Computed values

Formula & Space group & Method & Remark & Result \\
\hline
EuAlF$_{5}$ & Immm & r2SCAN & - & cell volume 210.0 Å³; number of atoms in the cell 14 \\
TaMo7 & P4/mmm & AM05 & - & cell volume 123.9 Å³; number of atoms in the cell 8; volume per atom 15.48 Å³ \\
Mo3S3Se2Te & Cm & GFN1-xTB (tight binding) & doubtful: it relaxed to a cell whose proportions differ from the given one's by over 8% & cell volume (Z = 2) 339.1 Å³ \\
TaWC$_{2}$ & P3m1 & PBE & - & cell volume (4 atoms) 54.10 Å³ \\
SbP & P-3m1 & HSE06+D3(BJ) & - & cell volume (Z = 2) 96.99 Å³ \\
ordered HgS$_{0.25}$Se$_{0.25}$Te$_{0.5}$ & P3m1 & r2SCAN & - & cell volume 252.6 Å³; number of atoms in the cell 8 \\
ordered Cd$_{0.75}$Hg$_{0.25}$Se & P$\bar{4}$3m & PBEsol & - & cell volume (8 atoms) 226.2 Å³ \\
AlN & F$\bar{4}$3m & PBEsol & - & cell volume 83.89 Å³; number of formula units Z 4; volume per atom 10.49 Å³ \\
Sr$_{4}$Cd & Pm$\bar{3}$m & LDA & - & cell volume 239.7 Å³; number of formula units Z 1 \\
AgAu$_{3}$O$_{8}$ & Amm2 & PBE+D3(BJ) & - & cell volume (24 atoms) 324.7 Å³ \\
Ti$_{3}$NiPd$_{2}$Ge$_{2}$Si & Amm2 & LDA & - & cell volume 252.0 Å³; number of formula units Z 2 \\
Ta6GeSb & Pm-3 & r2SCAN & - & cell volume 141.6 Å³; number of formula units Z 1 \\